First-principles data

r2SCAN+rVV10 predicts that orthorhombic ordered Cs$_{0.2}$K$_{0.8}$I (space group #71) has a ΔE$_{f}$ of -1.69 eV atom⁻¹.
DFT (r2SCAN) predicts that monoclinic BaPt(PO$_{4}$)$_{2}$ (space group #12) has a cell volume per atom of 13.5 Å³/atom.
r2SCAN+rVV10 gives Fm-3m TiN(100) on I41/amd BaCu2O2(001) (remark: this method failed a lab check: work of separation) a work of separation of 1.40 J m-2.
r2SCAN with HSE06 band edges predicts that the La$_{\mathrm{Ca}}$ defect in monoclinic Ca$_{4}$Nb$_{2}$O$_{9}$ (space group #14) (site 4e at 0.29 0.5 0.77) (remark: further charges may be stable) has a zero-phonon line for hole capture in charge state 0 of 4.32 eV, a lattice relaxation energy for hole capture by the 0 charge state of 0.84 eV, a mean energy of the phonons coupled to hole capture by a centre of charge 0 of 80 meV, a lower bound on the Huang–Rhys factor S for hole capture in charge state 0 of 10.6, a classical hole capture barrier (q = 0) of 3.59 eV and a PL peak position for radiative hole capture by the 0 charge state of 3.48 eV.
DFT (r2SCAN) predicts that hexagonal CaPt$_{2}$Zn$_{3}$ (space group #191) has a C$_{11}$ of 158 GPa, a C$_{12}$ of 86.8 GPa, a C$_{13}$ of 88.0 GPa, a C$_{33}$ of 187 GPa and a C$_{44}$ of 33.1 GPa.
OFR2 predicts that hexagonal ZrS (space group #194) has a DOS near E$_{F}$ (about ±0.4 eV) of 0.405 states/eV per atom.
r2SCAN+rVV10 gives orthorhombic Ba$_{2}$MnZrSe$_{5}$ (space group #36) (remark: without LO-TO splitting) a highest Γ-point phonon frequency of 269 cm⁻¹.
DFT (PBEsol) predicts that V2MoO8 (space group Cmm2) (-2.25% uniaxial strain along [010]) has a calculated direct band gap of 1.298 eV.
r2SCAN+U gives ordered inverse spinel Mg$_{2}$TiO$_{4}$ a cell volume per atom of 10.7 Å³/atom.
DFT (r2SCAN) predicts that orthorhombic Y$_{2}$RhIrZn (space group #44) has a CIELAB lightness L* of 73, a CIELAB a* of 3, a CIELAB b* of 0.00 and a C* of 3.
r2SCAN+rVV10 gives melt-quenched amorphous HfO$_{2}$–SiO$_{2}$–Al$_{2}$O$_{3}$ (59.9 mol% HfO$_{2}$, 27.1 mol% SiO$_{2}$, 13 mol% Al$_{2}$O$_{3}$) (remark: a learned potential made the glass) a minimum thermal conductivity κ$_{min}$ at room temperature from the Cahill model of 0.96 W/(m K), a Cahill–Pohl κ$_{min}$(T → ∞) of 1.1 W/(m K), a compressional wave velocity of 4.99 km s⁻¹ and a shear wave speed of 2.69 km s⁻¹.
SOGGA predicts that PbSnSeTe (space group Pmm2) (+1.2% biaxial strain in the (001) plane) has a calculated band-gap energy of 0.00 eV.